At the r²SCAN+rVV10 level, HgTa₃Te₆ (mercury tantalum telluride) (P-3m1) shows a unit cell volume (10 atoms) of 278.2 Å³.
According to PBEsol, the Np-Pt compound NpPt (Cmcm) has a unit cell volume of 170.4 Å³, a number of formula units Z of 4 and a volume per atom of 21.30 Å³.
According to PBEsol, the Hf-Cu compound HfCu₂ (I4/mmm) has a unit cell volume of 87.56 Å³, a number of formula units Z of 2 and a volume per atom of 14.59 Å³.
At the optB86b-vdW level, In2SiS3 (P-1) shows a unit cell volume (Z = 2) of 301.8 Å³.
According to PBEsol, ZrSrAs₂O₈ (C2/m) has a unit cell volume of 359.2 Å³, a number of formula units Z of 2 and a volume per atom of 14.96 Å³.
According to r²SCAN, Li₃Pm₂TmSe₆ (lithium promethium thulium selenide) (C2/m) has a unit cell volume (24 atoms) of 573.1 Å³.
According to r²SCAN, Na₃AlAs₂ (sodium aluminum arsenide) (Ibam) has a unit cell volume of 577.9 Å³ and a number of formula units Z of 4.
At the PET-OMAD-S (machine-learned potential) level, Mo6Al7 (R-3m) shows a unit cell volume (hexagonal axes, Z = 3) of 568.4 Å³ and a volume per atom of 14.57 Å³.